Simulation summary

Task: estimate the r²SCAN result for SnIn4Ag3Sr2 (P-4m2).
Answer: Poisson ratio 0.36, density 6.87 g/cm³ and hydrostatic bulk modulus 50.6 GPa